| crystal | space group | system | theory | result |
|---|---|---|---|---|
| Mg2Pb2SnS5 | R3m | at 1 GPa | PBEsol | frequency of the lowest Γ-point optical mode (negative values denote imaginary frequencies) 39.19 1/cm |
| La-Co-Zn compound La3Co3Zn | #63 | - | r2SCAN | 5d-projected electron count per La site in the occupied bands 2.5; EF-referenced center of mass of the occupied La 5d partial DOS -1.85 eV; 4f-projected electron count per La site in the occupied bands 0.2; EF-referenced center of mass of the occupied La 4f partial DOS -1.36 eV; 3d-projected electron count per Co site in the occupied bands 7.8; EF-referenced center of mass of the occupied Co 3d partial DOS -2.09 eV |